Task: estimate the r²SCAN result for intermetallic InGaSn [I4mm, tetragonal].
Answer: 5s orbital population per In atom (occupied states) 1.3, occupied In 5s band centre relative to EF -4.45 eV, 5p orbital population per In atom (occupied states) 1.6, occupied In 5p band centre relative to EF -4.10 eV, 4s orbital population per Ga atom (occupied states) 1.4 and occupied Ga 4s band centre relative to EF -5.15 eV

Task: estimate the r²SCAN result for intermetallic CeRhZn [Pnma, orthorhombic].
Answer: 3d orbital population per Zn atom (occupied states) 9.9 and occupied Zn 3d band centre relative to EF -7.21 eV

Task: estimate the r2SCAN+U result for the cadmium iron protactinium oxide CdFe₂PaO₆ [P1, triclinic].
Answer: 5f orbital population per Pa atom (occupied states) 1.5, Pa 5f-band center vs. VBM (occupied states) -3.29 eV, 2p orbital population per O atom (occupied states) 5.0 and O 2p-band center vs. VBM (occupied states) -3.75 eV

Q: What does r2SCAN+rVV10 give for the strontium lanthanum tin nitride SrLa₂SnN [P4/mmm, tetragonal]?
A: The 5d orbital population per La atom (occupied states) is 1.9, the occupied La 5d band centre relative to EF is -2.22 eV, the 4f orbital population per La atom (occupied states) is 0.2, the occupied La 4f band centre relative to EF is -2.19 eV, the 5s orbital population per Sn atom (occupied states) is 1.5 and the occupied Sn 5s band centre relative to EF is -7.26 eV.

Q: What does r²SCAN give for the vanadium iron germanide V₆FeGe [Pm3̄, cubic]?
A: The 3d orbital population per V atom (occupied states) is 4.0, the occupied V 3d band centre relative to EF is -1.74 eV, the 3d orbital population per Fe atom (occupied states) is 6.8, the occupied Fe 3d band centre relative to EF is -2.39 eV, the 4s orbital population per Ge atom (occupied states) is 1.3 and the occupied Ge 4s band centre relative to EF is -9.92 eV.

Task: estimate the r²SCAN result for Pd6B [Fddd].
Answer: 4d orbital population per Pd atom (occupied states) 9.3, occupied Pd 4d band centre relative to EF -2.49 eV, 2p orbital population per B atom (occupied states) 2.2 and occupied B 2p band centre relative to EF -4.96 eV

Task: estimate the r²SCAN result for Ti6NbIr5 [Immm].
Answer: 3d orbital population per Ti atom (occupied states) 2.8, occupied Ti 3d band centre relative to EF -2.86 eV, 4d orbital population per Nb atom (occupied states) 4.7, occupied Nb 4d band centre relative to EF -1.98 eV, 5d orbital population per Ir atom (occupied states) 8.0 and occupied Ir 5d band centre relative to EF -3.88 eV

Q: What does r²SCAN give for intermetallic La₃ScZn₄ [P4/mmm, tetragonal]?
A: The 3d orbital population per Zn atom (occupied states) is 9.9 and the occupied Zn 3d band centre relative to EF is -7.20 eV.

Task: estimate the r2SCAN+rVV10 result for CaC2O4·H2O [P21/c].
Answer: 1s orbital population per H atom (occupied states) 0.4, H 1s-band center vs. VBM (occupied states) -6.68 eV, 2p orbital population per C atom (occupied states) 1.9, C 2p-band center vs. VBM (occupied states) -6.05 eV, 2p orbital population per O atom (occupied states) 4.8 and O 2p-band center vs. VBM (occupied states) -3.09 eV

Task: estimate the r²SCAN result for EuSbO₂Br [Cmcm, orthorhombic].
Answer: 5d orbital population per Eu atom (occupied states) 0.9, Eu 5d-band center vs. VBM (occupied states) -5.87 eV, 4f orbital population per Eu atom (occupied states) 7.0, Eu 4f-band center vs. VBM (occupied states) -0.08 eV, 5s orbital population per Sb atom (occupied states) 1.5 and Sb 5s-band center vs. VBM (occupied states) -9.27 eV

Task: estimate the r²SCAN result for Mg₂Zr₂NiPtZn₂ [P4̄m2, tetragonal].
Answer: 3d orbital population per Zn atom (occupied states) 9.9 and occupied Zn 3d band centre relative to EF -7.44 eV

Task: estimate the r²SCAN result for intermetallic MnCo₅Al₄ [P4/mmm, tetragonal].
Answer: 3d orbital population per Mn atom (occupied states) 5.7, occupied Mn 3d band centre relative to EF -2.11 eV, 3d orbital population per Co atom (occupied states) 8.0, occupied Co 3d band centre relative to EF -1.87 eV, 3p orbital population per Al atom (occupied states) 2.4 and occupied Al 3p band centre relative to EF -4.25 eV

Task: estimate the r²SCAN result for intermetallic Rh₆Zn₅In [Immm, orthorhombic].
Answer: 5p orbital population per In atom (occupied states) 2.4 and occupied In 5p band centre relative to EF -3.74 eV

Q: What does r²SCAN give for MnPtPaO6 [C2/c]?
A: The 5f orbital population per Pa atom (occupied states) is 1.6, the Pa 5f-band center vs. VBM (occupied states) is -2.80 eV, the 2p orbital population per O atom (occupied states) is 4.7 and the O 2p-band center vs. VBM (occupied states) is -3.76 eV.

Task: estimate the r²SCAN result for intermetallic Sr₄Au [Pm3̄m, cubic].
Answer: 5d orbital population per Au atom (occupied states) 9.9 and occupied Au 5d band centre relative to EF -5.08 eV

Task: estimate the r²SCAN result for the iron cobalt gallium nitride FeCo₂GaN [P4/mmm, tetragonal].
Answer: 3d orbital population per Fe atom (occupied states) 6.7, occupied Fe 3d band centre relative to EF -2.80 eV, 3d orbital population per Co atom (occupied states) 7.8, occupied Co 3d band centre relative to EF -2.02 eV, 4s orbital population per Ga atom (occupied states) 1.3 and occupied Ga 4s band centre relative to EF -7.90 eV

Q: What does r²SCAN give for NbPt6Zn [P4/mmm]?
A: The 4d orbital population per Nb atom (occupied states) is 4.1, the occupied Nb 4d band centre relative to EF is -3.96 eV, the 5d orbital population per Pt atom (occupied states) is 9.0, the occupied Pt 5d band centre relative to EF is -3.67 eV, the 3d orbital population per Zn atom (occupied states) is 10 and the occupied Zn 3d band centre relative to EF is -7.25 eV.

Task: estimate the r²SCAN result for Ba₂B₅O₉(OH) [P2₁/c, monoclinic].
Answer: 5p orbital population per Ba atom (occupied states) 5.9, Ba 5p-band center vs. VBM (occupied states) -10.06 eV, 1s orbital population per H atom (occupied states) 0.3, H 1s-band center vs. VBM (occupied states) -6.20 eV, 2p orbital population per B atom (occupied states) 1.1 and B 2p-band center vs. VBM (occupied states) -5.11 eV

Task: estimate the r²SCAN result for the magnesium nickel copper germanide Mg₂NiCuGe₂ [Ibam, orthorhombic].
Answer: 4p orbital population per Ge atom (occupied states) 3.8 and occupied Ge 4p band centre relative to EF -3.19 eV

Task: estimate the r²SCAN result for Sr6Pd3Pt [P21/m].
Answer: 4d orbital population per Pd atom (occupied states) 9.7, occupied Pd 4d band centre relative to EF -2.65 eV, 5d orbital population per Pt atom (occupied states) 9.6 and occupied Pt 5d band centre relative to EF -2.63 eV

Q: What does r2SCAN+rVV10 give for the yttrium gallium antimonide Y₂GaSb [Cmcm, orthorhombic]?
A: The 5s orbital population per Sb atom (occupied states) is 1.5, the occupied Sb 5s band centre relative to EF is -9.36 eV, the 5p orbital population per Sb atom (occupied states) is 3.9 and the occupied Sb 5p band centre relative to EF is -2.49 eV.

Q: What does r²SCAN give for Zr2CuN [Cmcm]?
A: The 4d orbital population per Zr atom (occupied states) is 2.8, the occupied Zr 4d band centre relative to EF is -2.64 eV, the 3d orbital population per Cu atom (occupied states) is 9.7, the occupied Cu 3d band centre relative to EF is -3.23 eV, the 2p orbital population per N atom (occupied states) is 4.1 and the occupied N 2p band centre relative to EF is -5.14 eV.

Q: What does r2SCAN+rVV10 give for the francium zinc oxide Fr₆Zn₂O₅ [Cm, monoclinic]?
A: The 3d orbital population per Zn atom (occupied states) is 9.9, the Zn 3d-band center vs. VBM (occupied states) is -5.10 eV, the 2p orbital population per O atom (occupied states) is 5.4 and the O 2p-band center vs. VBM (occupied states) is -1.21 eV.

Q: What does r²SCAN give for intermetallic ScTi₄Zn₅ [P4/mmm, tetragonal]?
A: The 3d orbital population per Sc atom (occupied states) is 2.2, the occupied Sc 3d band centre relative to EF is -1.65 eV, the 3d orbital population per Ti atom (occupied states) is 3.2, the occupied Ti 3d band centre relative to EF is -1.57 eV, the 3d orbital population per Zn atom (occupied states) is 9.9 and the occupied Zn 3d band centre relative to EF is -7.40 eV.

Q: What does r2SCAN+U give for K2ZnPu3O12 [P-1]?
A: The 5f orbital population per Pu atom (occupied states) is 4.7, the Pu 5f-band center vs. VBM (occupied states) is -2.11 eV, the 2p orbital population per O atom (occupied states) is 4.5 and the O 2p-band center vs. VBM (occupied states) is -2.57 eV.

Q: What does r2SCAN+U give for Rb2CrPu3O12 [C2/m]?
A: The 4p orbital population per Rb atom (occupied states) is 6.0, the Rb 4p-band center vs. VBM (occupied states) is -9.92 eV, the 3d orbital population per Cr atom (occupied states) is 4.0, the Cr 3d-band center vs. VBM (occupied states) is -2.51 eV, the 6d orbital population per Pu atom (occupied states) is 1.6 and the Pu 6d-band center vs. VBM (occupied states) is -3.89 eV.

Q: What does r2SCAN+U give for NiPd2F9 [P321]?
A: The 3d orbital population per Ni atom (occupied states) is 8.0, the Ni 3d-band center vs. VBM (occupied states) is -3.55 eV, the 4d orbital population per Pd atom (occupied states) is 7.7, the Pd 4d-band center vs. VBM (occupied states) is -4.04 eV, the 2p orbital population per F atom (occupied states) is 5.6 and the F 2p-band center vs. VBM (occupied states) is -4.36 eV.

Q: What does r2SCAN+U give for the calcium iron neptunium oxide CaFe₂NpO₆ [P1, triclinic]?
A: The 3d orbital population per Fe atom (occupied states) is 6.1, the Fe 3d-band center vs. VBM (occupied states) is -3.70 eV, the 6d orbital population per Np atom (occupied states) is 1.7, the Np 6d-band center vs. VBM (occupied states) is -5.05 eV, the 5f orbital population per Np atom (occupied states) is 3.6 and the Np 5f-band center vs. VBM (occupied states) is -2.76 eV.

Q: What does r²SCAN give for intermetallic Zr₂Pt₉Sn [P4/mmm, tetragonal]?
A: The 4d orbital population per Zr atom (occupied states) is 2.9, the occupied Zr 4d band centre relative to EF is -3.99 eV, the 5d orbital population per Pt atom (occupied states) is 9.0, the occupied Pt 5d band centre relative to EF is -3.69 eV, the 5s orbital population per Sn atom (occupied states) is 1.4 and the occupied Sn 5s band centre relative to EF is -8.36 eV.

Task: estimate the r²SCAN result for intermetallic MgPt₂Zn₂Ga₂ [R3̄m, rhombohedral].
Answer: 5d orbital population per Pt atom (occupied states) 9.2, occupied Pt 5d band centre relative to EF -3.97 eV, 3d orbital population per Zn atom (occupied states) 10, occupied Zn 3d band centre relative to EF -7.59 eV, 4s orbital population per Ga atom (occupied states) 1.4 and occupied Ga 4s band centre relative to EF -7.13 eV

Task: estimate the r²SCAN result for the strontium lanthanum rhodium antimonide Sr₂LaRh₄Sb₃ [P4̄m2, tetragonal].
Answer: 5s orbital population per Sb atom (occupied states) 1.6, occupied Sb 5s band centre relative to EF -10.04 eV, 5p orbital population per Sb atom (occupied states) 3.6 and occupied Sb 5p band centre relative to EF -3.52 eV

Task: estimate the r2SCAN+rVV10 result for RbMo3Te3 [P63/m].
Answer: 4p orbital population per Rb atom (occupied states) 6.0, occupied Rb 4p band centre relative to EF -12.34 eV, 4d orbital population per Mo atom (occupied states) 5.2, occupied Mo 4d band centre relative to EF -3.17 eV, 5s orbital population per Te atom (occupied states) 1.8 and occupied Te 5s band centre relative to EF -12.04 eV